DFT results

Ta4W2Ru3 [P-3m1] by PET-MAD-S 1.6 (machine-learned potential) => unit cell volume 144.0 Å³, number of formula units Z 1
NaBi3Ge5O14(SO4) [P1] by r2SCANh => cell volume 420.6 Å³, number of atoms in the cell 28
C49 titanium disilicide by DFT (PBE) => volume of the conventional unit cell 172.2 Å³, number of atoms in the cell 12
cubic lanthanum aluminum oxide [Pm-3m] by DFT-LDA => unit cell volume (5 atoms) 52.50 Å³
Ga$_2$Al$_2$AsBi$_3$ [P3m1] by r2SCAN+SOC => volume of the conventional unit cell 238.8 Å³, number of formula units Z 1, volume per atom 29.84 Å³
L12 Pt3Ga [Pm-3m] by PET-MAD-S 1.6 (machine-learned potential) => unit-cell volume 59.74 Å³, number of formula units Z 1, volume per atom 14.94 Å³
Ba$_6$N$_3$Se [P2$_1$/m] by r2SCAN+rVV10 => cell volume (20 atoms) 637.0 Å³
AlGaP$_2$ [P-4m2] by PET-OMAD-S (machine-learned potential) => unit cell volume 81.17 Å³, number of formula units Z 1, volume per atom 20.29 Å³
Hf$_3$GeO$_8$ [P-1] by r2SCAN meta-GGA => unit cell volume 265.0 Å³, number of formula units Z 2, volume per atom 11.04 Å³
K$_4$PtNi [R-3m] by DFT (PBEsol) => volume of the unit cell (hexagonal axes) 646.9 Å³, number of atoms in the cell 18
zirconium trisulphide [P2$_1$/m] by PBE+D3 => unit cell volume 162.1 Å³, number of formula units Z 2
SnSi$_3$ [P-3m1] by r2SCAN meta-GGA => volume of the conventional unit cell 188.0 Å³, number of formula units Z 2